* CoO4P (C2221): r2SCAN+U (remark: without LO-TO splitting) highest Γ-point phonon frequency 1117 1/cm